r2SCAN run on L12 Co3Ti (space group Pm-3m), -2.4% biaxial strain in the (111) plane (remark: doubtful) finished: density of states within about 0.2 eV of the Fermi energy = 0.803 states/eV per atom, mean Fermi velocity ⟨v_F⟩ = 2.897 10⁵ m/s, spin polarisation near the Fermi level = -91.57 %, largest local magnetic moment (spin contribution) = 1.253 Bohr magnetons, energy difference ΔE with respect to the unstrained lattice = 19.66 meV per atom, mean in-plane stress (negative in compression) = -11.97 GPa
r2SCAN+D3(BJ) run on ZrVSnSe6 (space group Cm), sheet, 2 layers finished: energy of cleavage = 0.4 J/m^2
r2SCAN + spin-orbit coupling run on C7H8BBrO3 (space group P-1) finished: spin-orbit-induced spin splitting in the valence band = 0.00 meV, valence-band spin-splitting strength α_v = 0.00 eV Å, spin-splitting energy ΔE (CB) = 0.00 meV, SOC-induced spin-splitting parameter α (conduction band) = 0.00 eV Å
PET-OMat-S (machine-learned potential) run on MgHgZn2Te4 (space group P3m1), -2% biaxial strain in the (0001) plane finished: atomic volume = 32 Å³ per atom
PET-MAD-S 1.6 (machine-learned potential) run on AsCd2PRb2 (space group P3m1) finished: ΔE_f = -0.4 eV per atom
r2SCAN + spin-orbit coupling run on CuK2NbSe4 (space group Fddd) finished: intrinsic Seebeck coefficient at 900 K with DOS scattering = -245 μV K⁻¹
r2SCAN run on GaNiTi (space group P-62m), -0.5% biaxial strain in the (10-10) plane finished: lowest optical phonon frequency at Γ (imaginary shown as negative) = 130.2 1/cm
r2SCAN run on F7Pb2Rb (space group Cmmm) finished: N(E_F) including spin-orbit coupling = 0.23 per eV per atom
PBEsol run on Ac4N2S3 (space group C2/m) finished: Voigt–Reuss–Hill shear modulus = 27.85 GPa, Hill-averaged Young's modulus = 71.61 GPa, Poisson's ratio (Voigt–Reuss–Hill average) = 0.286, longitudinal sound speed in the polycrystalline material = 3.639 km s⁻¹, transverse sound velocity v_t of the polycrystalline aggregate = 1.993 km s⁻¹
r2SCAN run on AgCu2F8 (space group P2_1/c) finished: magnetic moment per atom = 0.0 Bohr magnetons per atom
the study of a defect (r2SCAN, against HSE06's band edges) run on In2P4SnZn (space group I-42m), lithium-for-zinc substitution finished: defect formation energy for a midgap Fermi level, minimized over the allowed atomic chemical potentials = 0.50 eV
r2SCAN run on PtGeTe (space group P213) finished: m_e* (DOS) = 2.8 m0, CB effective density of states at 300 K = 1.2e+20 per cm³, energy separation to the next conduction band = 0.00 eV, effective mass (holes) = 0.22 m0, valence band DOS mass = 1.3 m0, hole effective density of states (Nv) at 300 K = 3.9e+19 per cm³